Simulation summary

Formula, Space group, Functional, "Mean surface energy of the equilibrium shape, from slabs that a learned potential alone relaxed [J/m²]", "Share of the equilibrium shape on its main form of face, from slabs that a learned potential alone relaxed [%]", "Flatness of the equilibrium shape, from slabs that a learned potential alone relaxed", "Elongation of the equilibrium shape, from slabs that a learned potential alone relaxed", "Sphericity of the equilibrium shape, from slabs that a learned potential alone relaxed"
K3U2Se6, R-3c, "PET-OMat, on slabs that it relaxed and DFT didn't", 0.19, 79, 1, 4.32, 0.74